Simulation summary

## rhombohedral cesium hexachloroniobate(V) (No. 148), under an applied pressure of 6 GPa
HSE results
remark: doubtful: two programs disagree under PBEsol
(V − V_0)/V_0: -26.74 %